Simulation summary

Task: estimate the HSE06 + SOC result for electron carriers in Pt3MgO6 (Cmmm).
Answer: Seebeck coefficient at 600 K (doping 1e+18 per cm³) -761 μV/K, Seebeck coefficient at 600 K (doping 1e+19 per cm³) -563 μV/K, Seebeck coefficient at 600 K (doping 1e+20 per cm³) -366 μV/K and Seebeck coefficient at 600 K (doping 1e+21 per cm³) -182 μV/K

Task: estimate the r²SCAN + SOC result for holes in AlVO4 (I-4).
Answer: Seebeck coefficient at 600 K (doping 1e+18 per cm³) 833 μV/K, Seebeck coefficient at 600 K (doping 1e+19 per cm³) 635 μV/K, Seebeck coefficient at 600 K (doping 1e+20 per cm³) 436 μV/K and Seebeck coefficient at 600 K (doping 1e+21 per cm³) 238 μV/K

Q: What does HSE06 + SOC give for free holes in Ruddlesden–Popper Ti3La2Na2O10?
A: The Seebeck coefficient at 600 K (doping 1e+18 per cm³) is 823 μV/K, the Seebeck coefficient at 600 K (doping 1e+19 per cm³) is 624 μV/K, the Seebeck coefficient at 600 K (doping 1e+20 per cm³) is 426 μV/K and the Seebeck coefficient at 600 K (doping 1e+21 per cm³) is 231 μV/K.

Task: estimate the r²SCAN + SOC result for electron carriers in AlGaZnSe4 (I-4).
Answer: Seebeck coefficient at 600 K (doping 1e+18 per cm³) -382 μV/K, Seebeck coefficient at 600 K (doping 1e+19 per cm³) -197 μV/K and Seebeck coefficient at 600 K (doping 1e+20 per cm³) -92 μV/K

Q: What does HSE06 + SOC give for free holes in tri-α-PbO2-type zinc tantalate?
A: The Seebeck coefficient at 600 K (doping 1e+18 per cm³) is 790 μV/K, the Seebeck coefficient at 600 K (doping 1e+19 per cm³) is 592 μV/K, the Seebeck coefficient at 600 K (doping 1e+20 per cm³) is 394 μV/K and the Seebeck coefficient at 600 K (doping 1e+21 per cm³) is 203 μV/K.

Task: estimate the r²SCAN + SOC result for electron carriers in calcium tellurate (Pbcn).
Answer: Seebeck coefficient at 600 K (doping 1e+18 per cm³) -514 μV/K, Seebeck coefficient at 600 K (doping 1e+19 per cm³) -318 μV/K, Seebeck coefficient at 600 K (doping 1e+20 per cm³) -141 μV/K and Seebeck coefficient at 600 K (doping 1e+21 per cm³) -37 μV/K

Q: What does r²SCAN + SOC give for electron carriers in C11b tungsten disilicide (remark: The undoped crystal's own electrons and holes change the coefficient by 10 μV/K or more up to 10²¹ per cm³ at 300 K, up to 10²¹ at 600 K and up to 10²¹ at 900 K, and the second set's often at heavier doping and lower temperature too. Those values hang on the overlap, and on giving electrons and holes the same relaxation time. HSE06 gives these bands no gap)?
A: The Seebeck coefficient at 600 K (doping 1e+18 per cm³) is -1 μV/K, the Seebeck coefficient at 600 K (doping 1e+19 per cm³) is -1 μV/K, the Seebeck coefficient at 600 K (doping 1e+20 per cm³) is -1 μV/K and the Seebeck coefficient at 600 K (doping 1e+21 per cm³) is -4 μV/K.

Q: What does r²SCAN + SOC give for holes in Cd5(BO3)3F (Cm) (remark: The holes are so heavy that they may hop rather than move in bands, which the calculation assumes)?
A: The Seebeck coefficient at 600 K (doping 1e+18 per cm³) is 823 μV/K, the Seebeck coefficient at 600 K (doping 1e+19 per cm³) is 624 μV/K, the Seebeck coefficient at 600 K (doping 1e+20 per cm³) is 426 μV/K and the Seebeck coefficient at 600 K (doping 1e+21 per cm³) is 227 μV/K.

Q: What does HSE06 + SOC give for free holes in cubic cesium strontium chloride?
A: The Seebeck coefficient at 600 K (doping 1e+18 per cm³) is 811 μV/K, the Seebeck coefficient at 600 K (doping 1e+19 per cm³) is 612 μV/K, the Seebeck coefficient at 600 K (doping 1e+20 per cm³) is 414 μV/K and the Seebeck coefficient at 600 K (doping 1e+21 per cm³) is 217 μV/K.

Q: What does r²SCAN + SOC give for free holes in ordered Hg0.5Zn0.5Te (I-42d) (remark: The undoped crystal's own electrons and holes change the coefficient by 10 μV/K or more up to 10¹⁸ per cm³ at 600 K and up to 10¹⁹ at 900 K, and the second set's often at heavier doping and lower temperature too. Those values, of which some even have their sign reversed, hang on the gap, and on giving electrons and holes the same relaxation time. r2SCAN usually makes a gap too narrow. HSE06 gives these bands a gap of 0.79 eV)?
A: The Seebeck coefficient at 600 K (doping 1e+18 per cm³) is 374 μV/K, the Seebeck coefficient at 600 K (doping 1e+19 per cm³) is 339 μV/K, the Seebeck coefficient at 600 K (doping 1e+20 per cm³) is 161 μV/K and the Seebeck coefficient at 600 K (doping 1e+21 per cm³) is 55 μV/K.

Task: estimate the r²SCAN + SOC result for free holes in cadmium cyanamide (R-3m).
Answer: Seebeck coefficient at 600 K (doping 1e+18 per cm³) 781 μV/K, Seebeck coefficient at 600 K (doping 1e+19 per cm³) 582 μV/K, Seebeck coefficient at 600 K (doping 1e+20 per cm³) 384 μV/K and Seebeck coefficient at 600 K (doping 1e+21 per cm³) 188 μV/K

Q: What does HSE06 + SOC give for free holes in calcium carbonate-IIIb?
A: The Seebeck coefficient at 600 K (doping 1e+18 per cm³) is 761 μV/K, the Seebeck coefficient at 600 K (doping 1e+19 per cm³) is 563 μV/K, the Seebeck coefficient at 600 K (doping 1e+20 per cm³) is 365 μV/K and the Seebeck coefficient at 600 K (doping 1e+21 per cm³) is 169 μV/K.

Q: What does HSE06 + SOC give for free holes in Sc2TeSe2 (Immm)?
A: The Seebeck coefficient at 600 K (doping 1e+18 per cm³) is 439 μV/K, the Seebeck coefficient at 600 K (doping 1e+19 per cm³) is 250 μV/K, the Seebeck coefficient at 600 K (doping 1e+20 per cm³) is 120 μV/K and the Seebeck coefficient at 600 K (doping 1e+21 per cm³) is 69 μV/K.

Task: estimate the HSE06 + SOC result for free holes in ordered Mg0.5Cd0.5SiAs2 (I-4).
Answer: Seebeck coefficient at 600 K (doping 1e+18 per cm³) 587 μV/K, Seebeck coefficient at 600 K (doping 1e+19 per cm³) 395 μV/K, Seebeck coefficient at 600 K (doping 1e+20 per cm³) 233 μV/K and Seebeck coefficient at 600 K (doping 1e+21 per cm³) 113 μV/K

Q: What does r²SCAN + SOC give for holes in LiC5H3O2N4·2H2O (P1) (remark: The holes are so heavy that they may hop rather than move in bands, which the calculation assumes)?
A: The Seebeck coefficient at 600 K (doping 1e+18 per cm³) is 779 μV/K, the Seebeck coefficient at 600 K (doping 1e+19 per cm³) is 580 μV/K, the Seebeck coefficient at 600 K (doping 1e+20 per cm³) is 382 μV/K and the Seebeck coefficient at 600 K (doping 1e+21 per cm³) is 180 μV/K.

Task: estimate the r²SCAN + SOC result for holes in Ba4AgAuO6 (Cmcm).
Answer: Seebeck coefficient at 600 K (doping 1e+18 per cm³) 648 μV/K, Seebeck coefficient at 600 K (doping 1e+19 per cm³) 450 μV/K, Seebeck coefficient at 600 K (doping 1e+20 per cm³) 257 μV/K and Seebeck coefficient at 600 K (doping 1e+21 per cm³) 91 μV/K

Q: What does r²SCAN + SOC give for holes in MoNiP8 (P-31c) (remark: The undoped crystal's own electrons and holes change the coefficient by 10 μV/K or more up to 10²¹ per cm³ at 300 K, up to 10²¹ at 600 K and up to 10²¹ at 900 K, and the second set's often at heavier doping and lower temperature too. Those values hang on the overlap, and on giving electrons and holes the same relaxation time. r2SCAN can close a real gap. HSE06 gives these bands no gap)?
A: The Seebeck coefficient at 600 K (doping 1e+18 per cm³) is 9 μV/K, the Seebeck coefficient at 600 K (doping 1e+19 per cm³) is 10 μV/K, the Seebeck coefficient at 600 K (doping 1e+20 per cm³) is 16 μV/K and the Seebeck coefficient at 600 K (doping 1e+21 per cm³) is 58 μV/K.

Q: What does r²SCAN + SOC give for free holes in Al2GaScO6 (C2/c)?
A: The Seebeck coefficient at 600 K (doping 1e+18 per cm³) is 767 μV/K, the Seebeck coefficient at 600 K (doping 1e+19 per cm³) is 568 μV/K, the Seebeck coefficient at 600 K (doping 1e+20 per cm³) is 371 μV/K and the Seebeck coefficient at 600 K (doping 1e+21 per cm³) is 180 μV/K.

Task: estimate the r²SCAN + SOC result for electron carriers in WYN3 (Ama2).
Answer: Seebeck coefficient at 600 K (doping 1e+18 per cm³) -614 μV/K, Seebeck coefficient at 600 K (doping 1e+19 per cm³) -415 μV/K, Seebeck coefficient at 600 K (doping 1e+20 per cm³) -219 μV/K and Seebeck coefficient at 600 K (doping 1e+21 per cm³) -51 μV/K

Q: What does r²SCAN + SOC give for electron carriers in HfGa5La3O14 (P321)?
A: The Seebeck coefficient at 600 K (doping 1e+18 per cm³) is -478 μV/K, the Seebeck coefficient at 600 K (doping 1e+19 per cm³) is -283 μV/K and the Seebeck coefficient at 600 K (doping 1e+20 per cm³) is -114 μV/K.

Task: estimate the HSE06 + SOC result for free holes in Au2BaF8 (I-4) (remark: The holes are so heavy that they may hop rather than move in bands, which the calculation assumes).
Answer: Seebeck coefficient at 600 K (doping 1e+18 per cm³) 825 μV/K, Seebeck coefficient at 600 K (doping 1e+19 per cm³) 627 μV/K, Seebeck coefficient at 600 K (doping 1e+20 per cm³) 428 μV/K and Seebeck coefficient at 600 K (doping 1e+21 per cm³) 228 μV/K

Task: estimate the r²SCAN + SOC result for electron carriers in KAs4O6N3 (P6/mmm).
Answer: Seebeck coefficient at 600 K (doping 1e+18 per cm³) -505 μV/K, Seebeck coefficient at 600 K (doping 1e+19 per cm³) -310 μV/K, Seebeck coefficient at 600 K (doping 1e+20 per cm³) -146 μV/K and Seebeck coefficient at 600 K (doping 1e+21 per cm³) -90 μV/K

Q: What does HSE06 + SOC give for electron carriers in Bi4La2O9 (C2)?
A: The Seebeck coefficient at 600 K (doping 1e+18 per cm³) is -687 μV/K, the Seebeck coefficient at 600 K (doping 1e+19 per cm³) is -488 μV/K, the Seebeck coefficient at 600 K (doping 1e+20 per cm³) is -290 μV/K and the Seebeck coefficient at 600 K (doping 1e+21 per cm³) is -104 μV/K.

Q: What does r²SCAN + SOC give for free holes in elpasolite YKCs2F6 (remark: The holes are so heavy that they may hop rather than move in bands, which the calculation assumes)?
A: The Seebeck coefficient at 600 K (doping 1e+18 per cm³) is 921 μV/K, the Seebeck coefficient at 600 K (doping 1e+19 per cm³) is 723 μV/K, the Seebeck coefficient at 600 K (doping 1e+20 per cm³) is 525 μV/K and the Seebeck coefficient at 600 K (doping 1e+21 per cm³) is 326 μV/K.

Task: estimate the HSE06 + SOC result for free holes in Cd2SO6H2 (C2/c).
Answer: Seebeck coefficient at 600 K (doping 1e+18 per cm³) 718 μV/K, Seebeck coefficient at 600 K (doping 1e+19 per cm³) 520 μV/K, Seebeck coefficient at 600 K (doping 1e+20 per cm³) 324 μV/K and Seebeck coefficient at 600 K (doping 1e+21 per cm³) 145 μV/K

Task: estimate the HSE06 + SOC result for electron carriers in TaGaCaO5 (C2/c).
Answer: Seebeck coefficient at 600 K (doping 1e+18 per cm³) -593 μV/K, Seebeck coefficient at 600 K (doping 1e+19 per cm³) -397 μV/K, Seebeck coefficient at 600 K (doping 1e+20 per cm³) -214 μV/K and Seebeck coefficient at 600 K (doping 1e+21 per cm³) -105 μV/K

Task: estimate the HSE06 + SOC result for free holes in InTaP2O8 (C2/m).
Answer: Seebeck coefficient at 600 K (doping 1e+18 per cm³) 787 μV/K, Seebeck coefficient at 600 K (doping 1e+19 per cm³) 588 μV/K, Seebeck coefficient at 600 K (doping 1e+20 per cm³) 390 μV/K and Seebeck coefficient at 600 K (doping 1e+21 per cm³) 190 μV/K

Task: estimate the HSE06 + SOC result for free holes in calcium zinc phosphate (P-1) (remark: The holes are so heavy that they may hop rather than move in bands, which the calculation assumes).
Answer: Seebeck coefficient at 600 K (doping 1e+18 per cm³) 761 μV/K, Seebeck coefficient at 600 K (doping 1e+19 per cm³) 563 μV/K, Seebeck coefficient at 600 K (doping 1e+20 per cm³) 364 μV/K and Seebeck coefficient at 600 K (doping 1e+21 per cm³) 162 μV/K

Q: What does HSE06 + SOC give for free holes in ordered ZnGeAs0.5P1.5 (C2)?
A: The Seebeck coefficient at 600 K (doping 1e+18 per cm³) is 583 μV/K, the Seebeck coefficient at 600 K (doping 1e+19 per cm³) is 387 μV/K, the Seebeck coefficient at 600 K (doping 1e+20 per cm³) is 210 μV/K and the Seebeck coefficient at 600 K (doping 1e+21 per cm³) is 80 μV/K.

Q: What does r²SCAN + SOC give for free holes in IrTaSi (Pnma) (remark: The undoped crystal's own electrons and holes change the coefficient by 10 μV/K or more up to 10²¹ per cm³ at 300 K, up to 10²¹ at 600 K and up to 10²¹ at 900 K, and the second set's often at heavier doping and lower temperature too. Those values, of which some even have their sign reversed, hang on the overlap, and on giving electrons and holes the same relaxation time. HSE06 gives these bands no gap)?
A: The Seebeck coefficient at 600 K (doping 1e+18 per cm³) is -2 μV/K, the Seebeck coefficient at 600 K (doping 1e+19 per cm³) is -2 μV/K, the Seebeck coefficient at 600 K (doping 1e+20 per cm³) is -2 μV/K and the Seebeck coefficient at 600 K (doping 1e+21 per cm³) is 1 μV/K.

Task: estimate the r²SCAN + SOC result for electron carriers in LiSi2N3 (Cmc21).
Answer: Seebeck coefficient at 600 K (doping 1e+18 per cm³) -695 μV/K, Seebeck coefficient at 600 K (doping 1e+19 per cm³) -498 μV/K, Seebeck coefficient at 600 K (doping 1e+20 per cm³) -314 μV/K and Seebeck coefficient at 600 K (doping 1e+21 per cm³) -161 μV/K

Q: What does HSE06 + SOC give for free holes in TaY3O7 (C2221)?
A: The Seebeck coefficient at 600 K (doping 1e+18 per cm³) is 689 μV/K, the Seebeck coefficient at 600 K (doping 1e+19 per cm³) is 491 μV/K, the Seebeck coefficient at 600 K (doping 1e+20 per cm³) is 297 μV/K and the Seebeck coefficient at 600 K (doping 1e+21 per cm³) is 132 μV/K.